First-principles data

* Mg₂S₂Te₃Zn₃ [R3m]: SevenNet-l3i5 (machine-learned potential) cell volume V (hexagonal axes) 818.9 Å³, number of formula units Z 3, volume per atom 27.30 Å³
* Ti5Ni2Si2Ge2 [P3m1]: PBEsol volume of the unit cell 163.0 Å³, number of atoms in the cell 11
* CaMg₂Pt₂ [I4/mmm]: HSE06 conventional cell volume (10 atoms) 206.5 Å³, volume per atom 20.65 Å³
* NZnZr₂ [P6₃/mmc]: SG4 cell volume (8 atoms) 127.6 Å³
* ordered MoAs₀.₅P₀.₅ [Pmc2₁]: HSE06 unit cell volume 120.4 Å³, number of atoms in the cell 8, volume per atom 15.05 Å³
* BaIS [C2/m]: PET-OMat-S (machine-learned potential) volume of the conventional unit cell (Z = 4) 462.4 Å³
* Ga₃Pd₂Zr₂ [C2/m]: r2SCAN volume of the conventional unit cell (14 atoms) 237.9 Å³
* Ti9B4C7 [R-3m]: r2SCAN unit cell volume (hexagonal axes, 60 atoms) 579.6 Å³, volume per atom 9.660 Å³
* Pd5Au [C2/m]: r2SCAN unit cell volume (Z = 2) 184.1 Å³
* Be₂IZr₂ [P6̄m2]: PBE conventional cell volume 90.30 Å³, number of atoms in the cell 5, volume per atom 18.06 Å³
* NiS₆Ti₃ [R3̄]: PBEsol volume of the conventional unit cell (hexagonal axes, 30 atoms) 479.8 Å³
* CoLuO₃ [P6₃cm]: r2SCAN+U cell volume V 351.3 Å³, number of atoms in the cell 30, volume per atom 11.71 Å³